DFT results

SrIrFeB2 (space group I-4m2)
functional: MACE-MPA-0 (machine-learned potential)
conventional cell volume (10 atoms): 159.7 Å³